Simulation summary

Hf2O(PO4)2 in Cmce, holes
functional: HSE06 + SOC
Seebeck coefficient at 900 K (doping 1e+18 per cm³): 792 μV/K
Seebeck coefficient at 900 K (doping 1e+19 per cm³): 594 μV/K
Seebeck coefficient at 900 K (doping 1e+20 per cm³): 396 μV/K
Seebeck coefficient at 900 K (doping 1e+21 per cm³): 203 μV/K

Al₃AuNiPdZr₃ in P6̄, no. 174
functional: r2SCAN meta-GGA
interband ε2 (0.5 eV): 58
interband ε2 (0.75 eV): 49
interband ε2 (1 eV): 45
interband ε2 (1.25 eV): 40
interband ε2 (1.5 eV): 25
interband ε2 (2 eV): 21

BBaCuNdO₅ in P4bm, no. 100, at 300 K
functional: r2SCAN meta-GGA
lattice thermal conductivity: 3.4 W/(m K)
isotopically pure lattice thermal conductivity: 3.4 W/(m K)
lattice thermal conductivity in 100 nm grains: 2.6 W/(m K)
lattice thermal diffusivity: 1.4 mm²/s
isochoric heat capacity: 2.46 MJ/(m³ K)
heat capacity weighted anharmonic linewidth percent of frequency: 2.9

Bi₂CaSrZn in Cmc2₁, no. 36, electrons as charge carriers
functional: r2SCAN + SOC
remark: The undoped crystal's own electrons and holes change the coefficient by 10 μV/K or more up to 10¹⁹ per cm³ at 300 K, up to 10²⁰ at 600 K and up to 10²⁰ at 900 K, and the second set's often at heavier doping and lower temperature too. Those values hang on the overlap, and on giving electrons and holes the same relaxation time. r2SCAN can close a real gap. HSE06 gives these bands no gap
highest power factor over relaxation time (300 K): 3.1 ×10¹⁰ W/(m K² s)
highest power factor over relaxation time (600 K): 10 ×10¹⁰ W/(m K² s)
highest power factor over relaxation time (900 K): 18 ×10¹⁰ W/(m K² s)

BiGa₂P in I4̄2d, no. 122, Ge(P) defect
functional: a hydrogen-like model (on r2SCAN's band mass)
remark: a hydrogen-like estimate
defect's acceptor level, above the valence-band top: 0.01 eV
defect's deepest level, from the nearer band edge: 0.01 eV

BrClCr₂S₂ in Pmm2, no. 25
functional: r2SCAN+rVV10 shifted to the HSE06 gap
calculated onset above band gap: 0.01 eV
onset of direct absorption at 10 per μm: 2.10 eV
efficiency of an ideal solar cell 0.5 μm thick by direct absorption: 26.3 %

AsInTeZn in R3m, no. 160, Eu(In) defect, in the growth that favours it most
functional: r2SCAN+rVV10 with HSE06 band edges
remark: further charges may be stable
formation energy with Fermi level at valence band top (charge 0): 2.34 eV
formation energy with Fermi level at valence band top (charge -1): 3.07 eV

O₄SnTi in P4̄2₁m, no. 113
functional: an optimally tuned hybrid (PBE-based, with a spin-orbit correction)
calculated excess of the least direct gap over the band gap, by the optimally tuned hybrid: 0.00 eV

K2MoO3(O2) in P1, no spin
functional: r2SCAN+rVV10
volume: 16.0 Å³/atom

NiP₂O₆ (nickel metaphosphate) in C2/c, no. 15, at 300 K
functional: r2SCAN+U
lattice thermal conductivity (a): 6.5 W/(m K)
lattice thermal conductivity (b): 6.0 W/(m K)
lattice thermal conductivity (c): 12 W/(m K)

Ge₂K₂O₇Zr in C2/c, no. 15
functional: r2SCAN meta-GGA
energy above hull: 0.0 meV/atom
cohesive energy: 5.35 eV/atom
density: 4.08 g/cm³

cubic Laves phase DyMn₂
functional: r2SCAN meta-GGA
elastic constant (C11): 113 GPa
elastic constant (C12): 28.3 GPa
elastic constant (C44): 47.3 GPa

CoCu₂O₇Sr₂Y in Fmmm, no. 69
functional: r2SCAN+U
quadrupole coupling size (Co): 64.4 MHz
highest NQR line (Co): 13.3 MHz

AlCaGa₂Zn in I4̄m2, no. 119, +3% biaxial strain in the (001) plane
functional: PET-OMAD-S (machine-learned potential)
lowest optical phonon at the zone centre (negative if imaginary): 60.20 cm⁻¹

NiAl(110) [Pm3̄m]/GaSb(110) [F4̄3m]
functional: r2SCAN+rVV10 with HSE06 band edges
remark: this method failed a lab check: a barrier's change between two metals on one substrate
electron barrier: 0.356 eV
hole barrier: 0.258 eV

film of RuY on Al₂O₃
functional: r2SCAN meta-GGA
remark: a learned potential made the glass
work function of the parted electrode: 2.821 eV
unrelaxed work of separation: 2.671 J/m²